triclinic CuC10N2H8Cl4 (space group No. 2)
functional: r2SCAN+rVV10
Bader partial charge averaged over N sites: -1.32 e
Bader partial charge averaged over H sites: 0.12 e
Bader partial charge averaged over Cu sites: 1.06 e
Bader partial charge averaged over C sites: 0.23 e
Bader partial charge averaged over Cl sites: -0.44 e

orthorhombic In1 Sr4 Zn3 (space group No. 25)
functional: DFT-r2SCAN
Bader partial charge averaged over Sr sites: 1.26 e
Bader partial charge averaged over Zn sites: -1.21 e
Bader partial charge averaged over In sites: -1.41 e

orthorhombic Ca1 Cu4 S3 (space group No. 63)
functional: DFT-r2SCAN
Bader partial charge averaged over Ca sites: 1.54 e
Bader partial charge averaged over Cu sites: 0.40 e
Bader partial charge averaged over S sites: -1.05 e

tetragonal Ag4 Au1 Mg5 (space group No. 123)
functional: DFT-r2SCAN
Bader partial charge averaged over Mg sites: 1.57 e
Bader partial charge averaged over Ag sites: -1.50 e
Bader partial charge averaged over Au sites: -1.82 e

cubic Mo1 V1 W2 (space group No. 225)
functional: DFT-r2SCAN
Bader partial charge averaged over V sites: 0.82 e
Bader partial charge averaged over W sites: -0.38 e
Bader partial charge averaged over Mo sites: -0.06 e

rhombohedral Ca1 Mn2 O6 Zr1 (space group No. 146)
functional: r2SCAN+U
Bader partial charge averaged over Ca sites: 1.61 e
Bader partial charge averaged over Mn sites: 1.78 e
Bader partial charge averaged over Zr sites: 2.63 e
Bader partial charge averaged over O sites: -1.30 e

orthorhombic O9 Ta2 Zn4 (space group No. 60)
functional: DFT-r2SCAN
Bader partial charge averaged over Zn sites: 1.39 e
Bader partial charge averaged over Ta sites: 2.97 e
Bader partial charge averaged over O sites: -1.28 e

FePt2Zn (space group I4/mmm)
functional: DFT-r2SCAN
Bader partial charge averaged over Fe sites: 0.90 e
Bader partial charge averaged over Pt sites: -0.75 e
Bader partial charge averaged over Zn sites: 0.60 e